Simulation summary

## TaS$_3$ (P2$_1$/m)
r²SCAN results
difference in reflectivity between polarization directions at a wavelength of 633 nm: 47 points